DFT (r2SCAN) predicts that tetragonal Y$_2$ScIr$_2$ [P4/mbm, No. 127] has an absorption cross section per particle volume (C$_{abs}$/V) for a small sphere immersed in water, 400 to 700 nm of 13 μm²/μm³ and an absorption cross section per particle volume (C$_{abs}$/V) for a small sphere immersed in water, 700 to 1350 nm of 4.3 μm²/μm³.
DFT (r2SCAN) predicts that Mg3Ga3Al [C2/m] has an absorption cross section per particle volume (C$_{abs}$/V) for a small sphere immersed in water, 400 to 700 nm of 7.0 μm²/μm³ and an absorption cross section per particle volume (C$_{abs}$/V) for a small sphere immersed in water, 700 to 1350 nm of 4.2 μm²/μm³.
r2SCAN+rVV10 predicts that VMoS4 [P-6m2] has an absorption cross section per particle volume (C$_{abs}$/V) for a small sphere immersed in water, 400 to 700 nm of 5.8 μm²/μm³ and an absorption cross section per particle volume (C$_{abs}$/V) for a small sphere immersed in water, 700 to 1350 nm of 1.2 μm²/μm³.
DFT (r2SCAN) predicts that orthorhombic ScMg$_5$In$_6$ [Immm, No. 71] has an absorption cross section per particle volume (C$_{abs}$/V) for a small sphere immersed in water, 400 to 700 nm of 9.8 μm²/μm³ and an absorption cross section per particle volume (C$_{abs}$/V) for a small sphere immersed in water, 700 to 1350 nm of 2.8 μm²/μm³.
DFT (r2SCAN) predicts that tetragonal VPdCu [P4/nmm, No. 129] has an absorption cross section per particle volume (C$_{abs}$/V) for a small sphere immersed in water, 400 to 700 nm of 12 μm²/μm³ and an absorption cross section per particle volume (C$_{abs}$/V) for a small sphere immersed in water, 700 to 1350 nm of 4.2 μm²/μm³.
DFT (r2SCAN) gives Mg2Ag3Sn [P2/m] an absorption cross section per particle volume (C$_{abs}$/V) for a small sphere immersed in water, 400 to 700 nm of 10 μm²/μm³ and an absorption cross section per particle volume (C$_{abs}$/V) for a small sphere immersed in water, 700 to 1350 nm of 3.1 μm²/μm³.
DFT (r2SCAN) predicts that rhombohedral Y$_3$Ag$_2$Zn$_7$ [R$\bar{3}$m, No. 166] has an absorption cross section per particle volume (C$_{abs}$/V) for a small sphere immersed in water, 400 to 700 nm of 27 μm²/μm³ and an absorption cross section per particle volume (C$_{abs}$/V) for a small sphere immersed in water, 700 to 1350 nm of 3.8 μm²/μm³.
r2SCAN+rVV10 predicts that tetragonal Sn$_5$SbTe$_4$ [I4/mmm, No. 139] has an absorption cross section per particle volume (C$_{abs}$/V) for a small sphere immersed in water, 400 to 700 nm of 8.2 μm²/μm³ and an absorption cross section per particle volume (C$_{abs}$/V) for a small sphere immersed in water, 700 to 1350 nm of 1.7 μm²/μm³.
DFT (r2SCAN) gives orthorhombic La$_2$Ag$_3$Zn [Pmm2, No. 25] an absorption cross section per particle volume (C$_{abs}$/V) for a small sphere immersed in water, 400 to 700 nm of 34 μm²/μm³ and an absorption cross section per particle volume (C$_{abs}$/V) for a small sphere immersed in water, 700 to 1350 nm of 3.7 μm²/μm³.
DFT (r2SCAN) predicts that monoclinic La$_3$Al$_4$Sn$_2$ [C2/m, No. 12] has an absorption cross section per particle volume (C$_{abs}$/V) for a small sphere immersed in water, 400 to 700 nm of 15 μm²/μm³ and an absorption cross section per particle volume (C$_{abs}$/V) for a small sphere immersed in water, 700 to 1350 nm of 4.4 μm²/μm³.
DFT (r2SCAN) predicts that orthorhombic Sr$_2$Pd$_4$Bi$_3$ [Cmce, No. 64] has an absorption cross section per particle volume (C$_{abs}$/V) for a small sphere immersed in water, 400 to 700 nm of 21 μm²/μm³ and an absorption cross section per particle volume (C$_{abs}$/V) for a small sphere immersed in water, 700 to 1350 nm of 7.1 μm²/μm³.
DFT (r2SCAN) predicts that orthorhombic La$_3$PtGa$_{10}$ [Pmmm, No. 47] has an absorption cross section per particle volume (C$_{abs}$/V) for a small sphere immersed in water, 400 to 700 nm of 13 μm²/μm³ and an absorption cross section per particle volume (C$_{abs}$/V) for a small sphere immersed in water, 700 to 1350 nm of 4.3 μm²/μm³.